{"formula": "Cr₇O₂₄P₆", "sg": "P-1", "xc": "r2SCAN+U", "elastic constant C45 [GPa]": -4.8, "elastic constant C46 [GPa]": -8.9, "elastic constant C56 [GPa]": 6.0}